Calculated properties

Crystal  Symmetry  Functional  Result
Al<sub>6</sub>Cu  C2/m, monoclinic  r2SCAN  unit cell volume (Z = 2) 213.1 Å³
SrCdSn2O6  R3  r2SCAN  unit cell volume (hexagonal axes, 30 atoms) 385.7 Å³
CrB-type SiY  -  LDA  conventional cell volume (Z = 4) 164.6 Å³
CdScS2Cl  P2/m  LDA  unit-cell volume (5 atoms) 106.0 Å³
B<sub>12</sub>Co<sub>2</sub>Cr<sub>2</sub>LiV<sub>2</sub>  Immm, orthorhombic  r2SCAN  cell volume 293.0 Å³; number of atoms in the cell 38
GeSi<sub>2</sub>Sn<sub>3</sub>  Cm, monoclinic  r2SCAN+D3(BJ)  unit cell volume (12 atoms) 326.2 Å³
w-BN  -  r2SCAN  cell volume V 23.60 Å³; number of atoms in the cell 4; volume per atom 5.900 Å³
AuK<sub>2</sub>  P6/mmm, hexagonal  rMS-RPBEl  conventional cell volume (Z = 1) 114.2 Å³
delafossite AgFeO<sub>2</sub>  R-3m, rhombohedral  r2SCAN+U  unit cell volume (hexagonal axes, Z = 3) 149.8 Å³
MgZnO2  Cmmm  r2SCAN  unit-cell volume 197.3 Å³; number of formula units Z 4
Ag<sub>3</sub>Br<sub>2</sub>KLiN  R3m, rhombohedral  PBEsol  cell volume V (hexagonal axes, 24 atoms) 505.8 Å³
AsMgPSn  I2<sub>1</sub>2<sub>1</sub>2<sub>1</sub>, orthorhombic  PET-MAD-S 1.6 (machine-learned potential)  unit cell volume (Z = 4) 423.4 Å³
Ba<sub>2</sub>HfTe<sub>4</sub>  I4/mmm, tetragonal  PBE  cell volume V (14 atoms) 544.7 Å³
AsGe<sub>4</sub>In<sub>4</sub>P<sub>3</sub>Si<sub>4</sub>  Cm, monoclinic  r2SCAN+rVV10  cell volume 747.8 Å³; number of formula units Z 2
PbHfO2S  P4/mmm  PET-OMAD-S (machine-learned potential)  volume of the conventional unit cell 85.08 Å³; number of formula units Z 1
Fe<sub>3</sub>SiW<sub>2</sub>  P6<sub>3</sub>/mmc, hexagonal  MACE-MPA-0 (machine-learned potential)  volume of the conventional unit cell (Z = 2) 148.6 Å³
Cu<sub>5</sub>Sc<sub>3</sub>  P4/mmm, tetragonal  PBEsol  unit cell volume 120.4 Å³; number of formula units Z 1
Ge3As2Te6  R-3m  vdW-DF-cx  cell volume V (hexagonal axes, 33 atoms) 880.1 Å³
MoSiGe  P3212  PET-MAD-S 1.6 (machine-learned potential)  cell volume (9 atoms) 127.0 Å³
HfN<sub>4</sub>Zr<sub>2</sub>  Cmcm, orthorhombic  r2SCAN  volume of the conventional unit cell 340.2 Å³; number of atoms in the cell 28
CoH<sub>4</sub>Mg<sub>2</sub>Na  I-42m, tetragonal  PBE  cell volume V (Z = 2) 167.4 Å³; volume per atom 10.46 Å³
SnTe<sub>2</sub>  Fdd2, orthorhombic  r2SCAN  unit cell volume (72 atoms) 3179 Å³
Fr2NaAmBr6  Fm-3m  r2SCAN+rVV10  unit cell volume (40 atoms) 1471 Å³
ordered CdSe<sub>0.5</sub>Te<sub>0.5</sub>  P3m1, trigonal  LDA  cell volume V 122.0 Å³; number of atoms in the cell 4; volume per atom 30.50 Å³
ScOs3B2  P6/mmm  r2SCAN  unit-cell volume 76.92 Å³; number of atoms in the cell 6; volume per atom 12.82 Å³
InLi<sub>2</sub>O<sub>4</sub>Sc  P-3m1, trigonal  MACE-MPA-0 (machine-learned potential)  unit cell volume (Z = 1) 107.5 Å³
CGePbSi<sub>8</sub>Sn  P1, triclinic  SevenNet-l3i5 (machine-learned potential)  unit cell volume (12 atoms) 253.6 Å³; volume per atom 21.13 Å³
HfS<sub>2</sub>Se<sub>2</sub>Ta  Cm, monoclinic  rVV10  volume of the conventional unit cell (Z = 4) 545.6 Å³
NaUVO6  P21/c  r2SCAN  unit cell volume (Z = 4) 519.8 Å³; volume per atom 14.44 Å³
HfRh<sub>2</sub>Sn  I4/mmm, tetragonal  r2SCAN  cell volume (Z = 2) 134.3 Å³; volume per atom 16.79 Å³
KSbS2  C2/c  PBEsol  volume of the unit cell (16 atoms) 458.3 Å³
FeNaO<sub>2</sub>  P2<sub>1</sub>3, cubic  HSE06  unit cell volume 469.1 Å³; number of formula units Z 8